r2SCAN+rVV10 run on orthorhombic TiK2SeS2 (Cmcm, no. 63) finished: energy separation ΔE to the next valence band = 0.21 eV
r2SCAN+rVV10 run on cubic Rb3SbSe4 (I-43m, no. 217) finished: energy separation ΔE to the next valence band = 0.00 eV
r2SCAN run on tetragonal AgLi2SbS4 (I-4, no. 82) finished: energy separation ΔE to the next valence band = 0.00 eV
r2SCAN run on triclinic Na4TeO5 (P-1, no. 2) finished: energy separation ΔE to the next valence band = 0.00 eV
r2SCAN run on SrLa2P2N6 (P-1) finished: energy separation ΔE to the next valence band = 0.39 eV
r2SCAN run on Er2Si2O7 (P21/c) finished: energy separation ΔE to the next valence band = 0.00 eV
r2SCAN run on NaLiHfO3 (C2/c) finished: energy separation ΔE to the next valence band = 0.11 eV
r2SCAN run on Ba3TeO6 (Fm-3m) finished: energy separation ΔE to the next valence band = 0.00 eV
r2SCAN+rVV10 run on CsScGeCl6 (P312) finished: energy separation ΔE to the next valence band = 1.33 eV
r2SCAN+rVV10 run on C28H28Br2Cd2N4O10 (P-1) finished: energy separation ΔE to the next valence band = 0.23 eV
r2SCAN+rVV10 run on tetragonal VCu2NaSe4 (P-42m, no. 111) finished: energy separation ΔE to the next valence band = 0.39 eV
r2SCAN run on triclinic NaBi3O10As2 (P1, no. 1) finished: energy separation ΔE to the next valence band = 0.28 eV
r2SCAN+rVV10 run on tetragonal WBa2S5 (I4mm, no. 107) finished: energy separation ΔE to the next valence band = 0.44 eV
r2SCAN run on rhombohedral WCa2SrO6 (R-3, no. 148) finished: energy separation ΔE to the next valence band = 0.02 eV
r2SCAN run on tetragonal perovskite SnSrO3 finished: energy separation ΔE to the next valence band = 0.00 eV
r2SCAN+rVV10 run on orthorhombic HfRb2Se3 (Cmcm, no. 63) finished: energy separation ΔE to the next valence band = 0.10 eV
r2SCAN+rVV10 run on triclinic C7H13Cl2N3OPt (P-1, no. 2) finished: energy separation ΔE to the next valence band = 0.01 eV
r2SCAN+rVV10 run on PmPdSb (F-43m) finished: energy separation ΔE to the next valence band = 0.00 eV
r2SCAN run on triclinic CsH3P2O6 (P-1, no. 2) finished: energy separation ΔE to the next valence band = 0.27 eV
r2SCAN+rVV10 run on LiHg2Br5 (P1) finished: energy separation ΔE to the next valence band = 0.11 eV
r2SCAN+rVV10 run on hexagonal AgBaSb (P6_3/mmc, no. 194) finished: energy separation ΔE to the next valence band = 0.00 eV
r2SCAN run on PbBeGeO4 (Cm) finished: energy separation ΔE to the next valence band = 0.49 eV
r2SCAN+rVV10 run on triclinic C15H13ClO4 (P-1, no. 2) finished: energy separation ΔE to the next valence band = 0.00 eV
r2SCAN run on cubic CuTl2AsCl6 (Fm-3m, no. 225) finished: energy separation ΔE to the next valence band = 0.45 eV
r2SCAN run on tetragonal CdCs2F4 (I4/mmm, no. 139) finished: energy separation ΔE to the next valence band = 0.00 eV
r2SCAN run on CsRbTl2F4 (P2/m) finished: energy separation ΔE to the next valence band = 0.42 eV
r2SCAN run on cubic Sn4Zn3CaO12 (Im-3, no. 204) finished: energy separation ΔE to the next valence band = 0.00 eV
r2SCAN+rVV10 run on orthorhombic NbI4 (Cmc2_1, no. 36) finished: energy separation ΔE to the next valence band = 0.00 eV
r2SCAN+rVV10 run on ilmenite-type TlSbO3 finished: energy separation ΔE to the next valence band = 1.67 eV